Computed values

hexagonal VS [#194] by r²SCAN => unit-cell volume 62.68 Å³, number of atoms in the cell 4, volume per atom 15.67 Å³
trigonal MoSnPt3Se10 [#156] by r2SCAN+rVV10 => volume of the conventional unit cell (Z = 1) 334.5 Å³
monoclinic LuNbO4 [#12] by vdW-DF-C09 => cell volume V 354.3 Å³, number of atoms in the cell 24
monoclinic La7O6(O2)5 [#12] by r²SCAN => volume of the conventional unit cell (Z = 4) 1375 Å³
CrPaAsO6 [P-31c] by r2SCAN+U => unit-cell volume 208.1 Å³, number of formula units Z 2, volume per atom 11.56 Å³
InSBr [C2/m] by rVV10 => unit cell volume (Z = 4) 348.5 Å³
GeSe3S [P1] by r2SCAN+rVV10 => unit-cell volume 129.4 Å³, number of formula units Z 1
trigonal Pt7Al3O6 [#156] by r²SCAN => unit cell volume 189.8 Å³, number of formula units Z 1
AgNi2F6 [P42/mnm] by r2SCAN+U => unit cell volume (Z = 2) 219.1 Å³
orthorhombic HfZr2Ni4Ge2Si2 [#71] by PET-OMat-S (machine-learned potential) => cell volume V 322.9 Å³, number of atoms in the cell 22
PdF2 [I4/m] by r²SCAN => cell volume V (Z = 8) 420.2 Å³
hexagonal Lu3ScB8 [#191] by rev-vdW-DF2 => unit cell volume 129.1 Å³, number of atoms in the cell 12, volume per atom 10.75 Å³
tetragonal Rb5CuO2Te [#123] by r2SCAN+rVV10 => cell volume V (Z = 1) 288.4 Å³
MnRu4Ge3 [I4/mmm] by r²SCAN => unit cell volume 216.0 Å³, number of atoms in the cell 16
monoclinic Ni2NbPO7 [#8] by r2SCAN+rVV10 (remark: not the ground state) => unit cell volume (Z = 2) 256.1 Å³, volume per atom 11.64 Å³
cubic Sr2AuSb [#225] by r²SCAN => volume of the unit cell 490.7 Å³, number of atoms in the cell 16
tetragonal In4GaAl3As8 [#119] by PET-MAD-S 1.6+D3(BJ) (machine-learned potential) => cell volume 804.2 Å³, number of formula units Z 2
monoclinic Tl2TbScTe4 [#10] by r2SCAN+rVV10 => unit cell volume (8 atoms) 261.3 Å³, volume per atom 32.66 Å³
Zr2Br3ClI4 [P1] by HSE06+D3 => cell volume V 388.1 Å³, number of formula units Z 1
cubic Fe2MnGa [#225] by r2SCAN0 => unit cell volume (16 atoms) 227.4 Å³, volume per atom 14.21 Å³
trigonal ThAg2P2 [#164] by r²SCAN => cell volume 105.3 Å³, number of atoms in the cell 5, volume per atom 21.07 Å³
MgAg [R-3m] by PBEsol => cell volume (hexagonal axes, 6 atoms) 108.4 Å³, volume per atom 18.06 Å³
hexagonal HfZr2 [#191] by SevenNet-0 (machine-learned potential) => cell volume V 68.47 Å³, number of formula units Z 1
delta-GaSe by HSE06+D3 => volume of the conventional unit cell (Z = 8) 379.0 Å³